{"compound": "Hf2RhIr", "space_group": "Cmcm", "method": "r²SCAN", "Re(ε) at 633 nm": 2.2, "ε″(633 nm)": 21}
{"compound": "V₅CrFe₂", "space_group": "#139", "method": "r²SCAN", "Re(ε) at 633 nm": 7.8, "ε″(633 nm)": 28}
{"compound": "Ce₂AgO₂S₂", "space_group": "#164", "method": "r²SCAN", "Re(ε) at 633 nm": 8.3, "ε″(633 nm)": 0.42}
{"compound": "Ca2Sc4P3O2", "space_group": "I4/mmm", "method": "r²SCAN", "Re(ε) at 633 nm": 1.8, "ε″(633 nm)": 4.1}
{"compound": "CaNi₂B", "space_group": "#180", "method": "r²SCAN", "Re(ε) at 633 nm": -6.6, "ε″(633 nm)": 18}
{"compound": "SrZn₂InGe", "space_group": "#107", "method": "r²SCAN", "Re(ε) at 633 nm": 4.7, "ε″(633 nm)": 21}
{"compound": "Dy₂Rh₃Ge₅", "space_group": "#72", "method": "r²SCAN", "Re(ε) at 633 nm": 4.0, "ε″(633 nm)": 15}
{"compound": "Y2RhSe", "space_group": "Cmcm", "method": "r²SCAN", "Re(ε) at 633 nm": 3.4, "ε″(633 nm)": 15}